DFT results

In<sub>3</sub>Rh [P4<sub>2</sub>/mnm], conduction-band electrons by HSE06 with spin–orbit coupling -> largest ratio of power factor to scattering time at 300 K 0.061 ×10¹⁰ W/(m K² s), largest ratio of power factor to scattering time at 600 K 0.30 ×10¹⁰ W/(m K² s), largest ratio of power factor to scattering time at 900 K 2.7 ×10¹⁰ W/(m K² s)
CaSe<sub>4</sub>Tl<sub>2</sub>U [P2/m] by r²SCAN+rVV10 -> main component V<sub>zz</sub> of the EFG tensor at Ca 0.72 ×10²¹ V/m², EFG asymmetry parameter η at the Ca site 0.39, magnitude of C<sub>Q</sub>(Ca) 0.714 MHz, highest Ca NQR frequency 0.151 MHz
film of NbTe<sub>4</sub>(100) on cubic GaN(110) by r²SCAN+rVV10 with HSE06 band edges (remark: this method failed a lab check: a barrier's change between two metals on one substrate) -> n-type barrier height 1.64 eV, p-type barrier height 1.36 eV
BeSiAs2 [Amm2] by GGA-PBEsol -> bulk modulus B<sub>0</sub> 79 GPa
In<sub>2</sub>Mg<sub>5</sub> [Ibam] by r²SCAN -> averaged Mg self-IFC 49 N/m, averaged In self-IFC 70 N/m
CuGa<sub>4</sub>Sc<sub>5</sub> [P4/mmm] by r²SCAN -> mean atoms-in-molecules (AIM) basin volume for Sc 12.1 Å³, mean atoms-in-molecules (AIM) basin volume for Cu 21.8 Å³, mean atoms-in-molecules (AIM) basin volume for Ga 25.3 Å³
La<sub>7</sub>N<sub>16</sub>O<sub>8</sub>Ta<sub>8</sub>V [P1] by HSE (remark: the magnetic order is undecided) -> net spin moment 0.05 μ_B/atom
Cu(001) bonded to ZnO(11−20) (wurtzite type) by r²SCAN+rVV10 with HSE06 band edges -> n-type barrier height 0.214 eV; vs expt.: Cu on ZnO: Schottky barrier for electrons = 0.45 eV (298 K, vacuum-cleaved surface, I-V)
dimethylammonium copper trichloride (C<sub>2</sub>H<sub>8</sub>Cl<sub>3</sub>CuN) [C2/c] by r²SCAN+rVV10 -> main component V<sub>zz</sub> of the EFG tensor at N 1.97 ×10²¹ V/m², EFG asymmetry parameter η at the N site 0.89, magnitude of C<sub>Q</sub>(N) 0.973 MHz, highest N NQR frequency 0.946 MHz, main component V<sub>zz</sub> of the EFG tensor at Cu -13.3 ×10²¹ V/m², EFG asymmetry parameter η at the Cu site 0.53
AsCe<sub>2</sub>I<sub>2</sub> [P-3m1] by r²SCAN+rVV10 -> μ<sub>0M</sub> 0.15 T, spin polarization at the Fermi level 30 %
potassium triniobate (KNb<sub>3</sub>O<sub>8</sub>) [Cmcm] by HSE -> high-frequency dielectric constant 3.65, optical refractive index 1.91, optical birefringence 0.197, R (below E<sub>g</sub>) 0.098, optical polarizability 20.3 Å³ per formula unit
NiSnTe<sub>4</sub> [P2/m] by r²SCAN+rVV10 -> optical reflectivity R at 450 nm 56 %, optical reflectivity R at 550 nm 60 %, optical reflectivity R at 633 nm 62 %, optical reflectivity R at 650 nm 62 %